Calculations on strontium subnitride (Sr2N) (R-3m, no. 166) with the RPA on formation and cohesion (on r2SCAN's orbitals) yield an E_f (RPA) of -0.62 eV per atom and a RPA cohesive energy of 3.23 eV per atom.